Calculations on the (110) surface plane of orthorhombic In3As2Sb (#36) (4.3-Å-thick slab) with HSE yield an E_vac − E_CBM of 3.23 eV. Calculations on orthorhombic CsNaGeF6 (#57) with r²SCAN yield a Bader partial charge averaged over Cs sites of 0.95 e, a Bader partial charge averaged over Na sites of 0.92 e, a Bader partial charge averaged over Ge sites of 2.80 e and a Bader partial charge averaged over F sites of -0.78 e. Calculations on orthorhombic Sr3Pd2Al2 (#57) with r²SCAN yield a Sr 4d PDOS at E_F (states/eV/Sr atom) of 0.45, a Pd 4d PDOS at E_F (states/eV/Pd atom) of 0.15 and an Al 3p PDOS at E_F (states/eV/Al atom) of 1.04. Calculations on monoclinic BeAlSiO4(OH) (#14) with r²SCAN yield a bulk elastic modulus of 158 GPa. Experiment gives it a bulk modulus of 159 GPa (euclase, single crystal, isothermal, pressure derivative assumed 4, static compression). Calculations on beta-SeO2 with r²SCAN+rVV10 and r²SCAN yield a stiffness coefficient c11 of 148 GPa, a stiffness coefficient c12 of 13.8 GPa, a stiffness coefficient c13 of 8.0 GPa, a stiffness coefficient c22 of 53.1 GPa, a stiffness coefficient c23 of 22.4 GPa and a stiffness coefficient c33 of 30.3 GPa. With r²SCAN, we obtain for Ru2GaAl (P4/mmm) a principal component of the electric field gradient at the ruthenium site of -1.66 ×10²¹ V/m², an electric field gradient asymmetry η at the ruthenium nucleus of 0.72, an absolute value of the nuclear quadrupole coupling constant of ruthenium of 18.4 MHz, a frequency of the uppermost Ru NQR line of 5.11 MHz, a principal component of the electric field gradient at the gallium site of 1.00 ×10²¹ V/m² and an electric field gradient asymmetry η at the gallium nucleus of 0.00. Calculations on orthorhombic La4SbAs2S (#74) with r²SCAN+rVV10 yield a closest La–As contact distance of 3.03 Å, a closest La–S contact distance of 3.10 Å and a closest La–Sb contact distance of 3.16 Å. With r²SCAN shifted to the HSE06 gap, we obtain for trigonal BiAlV2O8 (#164) an ordinary index n_o at 589 nm (E ⊥ c) of 2.17 and a refractive index for 589 nm light polarised parallel to the c-axis of 2.22. With GLLB-SC, we obtain for monoclinic Hf2SnPtS8 (#12) (remark: doubtful) a reciprocal of the direction-averaged inverse hole effective mass of 0.764 m₀. Calculations on monoclinic Sc2Zr2O7 (#12) with r²SCAN yield an effective mass of holes in the b direction of 5.2 m₀, a hole mass along an axis tilted 12° from [10−1] of 5.4 m₀ and a hole effective mass along [101] of 8.6 m₀. With DFT-LDA, we obtain for tetragonal BaCaW2O8 (#82) (remark: doubtful: it includes the strain energy of another functional's geometry) a ΔH_f of -2.92 eV atom⁻¹. With r²SCAN, we obtain for tetragonal Ba2Au3AlGe4 (#115) an ε″ (interband, 3 eV) of 14 and an ε″ (interband, 5 eV) of 6.4. Calculations on AlSi5B23 (P1) with r²SCAN+rVV10 yield an energy relative to competing phases of 17 meV per atom. Calculations on P42/nmc Nb4O5(100) on R-3 Ba2BiSbO6(11-20) with r²SCAN+rVV10 yield a shortest interatomic distance across the interface of 1.81 Å and an interfacial dipole of 0.97 eV. Calculations on ScRu2Ga (P4/mmm) with r²SCAN yield a mean Sc Bader volume of 9.2 Å3, a mean Ru Bader volume of 18.4 Å3 and a mean Ga Bader volume of 12.9 Å3. Calculations on WC-type ZrTe (10-11)/face-centered cubic Pt (111) with r²SCAN+rVV10 yield a work of separation of 3.83 J m-2, a shortest interatomic distance across the interface of 2.53 Å and an interfacial contact potential of -2.65 eV. With r²SCAN, we obtain for monoclinic Pt8ReO4(PO4)(SO4)6 (#3) a ρ of 6.17 g/cc, an energy relative to competing phases of 33 meV per atom and a cohesive energy (E_coh) of 4.51 eV atom⁻¹. With optB88-vdW, we obtain for triclinic Na2La4Ta2S11O (#1) a calculated min. direct gap of 1.482 eV. With r²SCAN+SOC, we obtain for the (10-10) surface plane of hexagonal Ti6PtGe2 (#189) (12.4-Å-thick slab) a calculated electronic band gap of 0.00 eV. Calculations on a GaN channel with a Ti0.9Sr0.1O1.9 dielectric with r²SCAN with hybrid band edges (remark: a learned potential made the glass; this method failed a lab check: barrier for electrons) yield a conduction band discontinuity (barrier for electrons) of 0.628 eV. With r²SCAN+U, we obtain for tetragonal NiPtO4 (#109) a modulus of rigidity (G) of 80 GPa and a Young's modulus of 212 GPa. Calculations on monoclinic Y5TaMo2O16 (#13) (temperature: 300) with r²SCAN yield a lattice thermal conductivity κ_L in the c direction at room temperature from the phonon BTE with the r2SCAN functional of 2.73 W/mK. Calculations on SrNi6Si4 (P-6m2) with r²SCAN yield a mean Sr Bader volume of 15.2 Å3, a mean Ni Bader volume of 12.4 Å3 and a mean Si Bader volume of 13.1 Å3. Calculations on KGaBr3 (C2/m) with PET-OMat-S (machine-learned potential) (remark: without LO-TO splitting) yield a highest phonon wavenumber at q = 0 (without LO–TO splitting) of 296 cm-1. Calculations on hexagonal CaMgIn (#189) with HSE yield a calculated electronic band gap of 0.00 eV. Calculations on rhombohedral Tb7RhBr12 (#148) with r²SCAN+rVV10 yield a m* of holes parallel to the (001) plane of 1.5 m₀ and a hole effective mass along [001] of 2.8 m₀. With r²SCAN, we obtain for Ca3AgO4 (Cmmm) an a-axis hole effective mass of 1.6 m₀, a hole effective mass along [001] of 2.7 m₀ and an effective mass of holes in the b direction of 35 m₀. Calculations on C16H16CdO10S (C2) with r²SCAN+rVV10 yield a distance to the convex hull of 216 meV per atom, a cohesive energy (E_coh) of 4.90 eV atom⁻¹ and a ρ of 2.03 g/cc. Calculations on triclinic RaH2SiP4O14 (#2) with r²SCAN yield a closest H–O contact distance of 1.02 Å, a closest P–O contact distance of 1.50 Å, a closest Si–O contact distance of 1.75 Å and a closest Ra–O contact distance of 2.75 Å. Calculations on rhombohedral Ag3SI (#146) with r²SCAN yield a mean Ag Bader volume of 20.2 Å3, a mean S Bader volume of 21.3 Å3 and a mean I Bader volume of 36.4 Å3. With r²SCAN+rVV10 shifted to the HSE06 gap, we obtain for C6H8KNO4 (C2/c) a real part of the refractive index at 589 nm with the electric field 47° off the a axis of 1.70, a n(589 nm) at 23° from c of 1.74 and a b-axis refractive index at 589 nm of 1.78. Calculations on tetragonal BaMgSi (#129) with r²SCAN yield an ε″ (interband, 0.5 eV) of 8.7, an ε″ (interband, 0.75 eV) of 4.4, an ε″ (interband, 1 eV) of 4.2, an ε″ (interband, 1.25 eV) of 4.3, an ε″ (interband, 1.5 eV) of 5.8 and an ε″ (interband, 2 eV) of 20.